Calculated properties

formula  space group  method  result
D022 Pd3Nb  -  r2SCAN  Nb 4d orbital occupancy per atom 4.0; normalized first moment of the occupied Nb 4d projected density of states about EF -3.07 eV; Pd 4d orbital occupancy per atom 9.2; normalized first moment of the occupied Pd 4d projected density of states about EF -3.52 eV
Ce3UN6  R-3  r2SCAN  Ce 5d orbital occupancy per atom 1.7; centroid of the occupied Ce 5d PDOS (E_VBM = 0) -2.27 eV; Ce 4f orbital occupancy per atom 0.9; centroid of the occupied Ce 4f PDOS (E_VBM = 0) -0.88 eV; U 6d orbital occupancy per atom 2.0; centroid of the occupied U 6d PDOS (E_VBM = 0) -2.58 eV
Al2CuTi  P4/mmm, no. 123  r2SCAN  Ti 3d orbital occupancy per atom 3.1; normalized first moment of the occupied Ti 3d projected density of states about EF -1.50 eV; Cu 3d orbital occupancy per atom 9.7; normalized first moment of the occupied Cu 3d projected density of states about EF -4.30 eV; Al 3p orbital occupancy per atom 2.5; normalized first moment of the occupied Al 3p projected density of states about EF -3.92 eV
YH2Cl  R-3m, no. 166  r2SCAN+rVV10  Y 4d orbital occupancy per atom 1.9; centroid of the occupied Y 4d PDOS (E_VBM = 0) -4.16 eV; H 1s orbital occupancy per atom 1.2; centroid of the occupied H 1s PDOS (E_VBM = 0) -4.07 eV; Cl 3p orbital occupancy per atom 5.4; centroid of the occupied Cl 3p PDOS (E_VBM = 0) -4.29 eV